Calculations on Ni3B in Pnma with rVV10 yield a unit cell volume of 153.4 Å³, a number of formula units Z of 4 and a volume per atom of 9.590 Å³.
With GFN1-xTB (tight binding), we obtain for 3C-SiC in F-43m a cell volume (Z = 4) of 90.17 Å³.
Calculations on LaPdAl2Ge in No. 5 with r2SCAN yield a unit cell volume of 196.6 Å³ and a number of atoms in the cell of 10.
With r2SCAN, we obtain for Mn3Ni12Rh8B6 in No. 225 a cell volume V (Z = 4) of 1262 Å³.
With HSEsol, we obtain for Cu2ZnGeSe3Te in No. 8 a unit-cell volume of 360.5 Å³ and a number of formula units Z of 2.
Calculations on CdY3C in No. 221 with AM05 yield a cell volume (Z = 1) of 115.6 Å³.
With HSE06, we obtain for Hf2SnGeO8 in No. 119 a volume of the unit cell of 292.1 Å³ and a number of formula units Z of 2.
Calculations on U3Si in I4/mcm with HSE06 yield a unit-cell volume (16 atoms) of 297.3 Å³.
Calculations on Cs2RbTaO8 in No. 121 with SevenNet-0 (machine-learned potential) yield a unit cell volume (Z = 2) of 464.7 Å³.
Calculations on MgNiAl2 in No. 62 with r2SCAN yield a unit cell volume of 494.7 Å³ and a number of formula units Z of 8.
With r2SCAN, we obtain for SrPtGa2 in No. 166 a unit-cell volume (hexagonal axes, Z = 3) of 267.0 Å³.
With HSE06, we obtain for Ca2LaYCu2Se6 in Pm a unit cell volume (12 atoms) of 301.1 Å³ and a volume per atom of 25.10 Å³.
With r2SCAN+D3(BJ), we obtain for NbSe2 in No. 12 a volume of the conventional unit cell of 131.3 Å³, a number of atoms in the cell of 6 and a volume per atom of 21.89 Å³.
Calculations on CaCo2Si2 in No. 139 with PBEsol yield a unit cell volume of 145.1 Å³, a number of atoms in the cell of 10 and a volume per atom of 14.51 Å³.
With r2SCAN, we obtain for ErReB4 in Pbam a conventional cell volume of 244.1 Å³ and a number of formula units Z of 4.
With PBEsol, we obtain for PdAl2 in Fm-3m a cell volume V (12 atoms) of 204.6 Å³.
Calculations on Cr3PtN in P-4m2 with r2SCAN yield a volume of the unit cell (Z = 1) of 61.89 Å³.
With PET-MAD-S 1.6 (machine-learned potential), we obtain for AlWRuC in No. 187 a volume of the unit cell (Z = 2) of 97.64 Å³.
With MACE-MPA-0 (machine-learned potential), we obtain for CoNi2Cu3 in No. 47 a unit cell volume (6 atoms) of 68.55 Å³.
Calculations on Ru3ZnSi2 in No. 123 with r2SCAN yield a unit cell volume of 76.15 Å³, a number of formula units Z of 1 and a volume per atom of 12.69 Å³.
With r2SCAN, we obtain for Hf3TiN2 in No. 6 a unit cell volume of 87.54 Å³ and a number of formula units Z of 1.
With PBE, we obtain for InSi2TaO8 in I-4m2 a conventional cell volume (Z = 2) of 261.9 Å³ and a volume per atom of 10.91 Å³.
Calculations on CuAu-ordered In0.5Ga0.5P with PET-MAD-S 1.6+D3(BJ) (machine-learned potential) yield a conventional cell volume (4 atoms) of 90.17 Å³ and a volume per atom of 22.54 Å³.
With EAM (force field), we obtain for fluorite-type Al2Cu a conventional cell volume (12 atoms) of 182.1 Å³.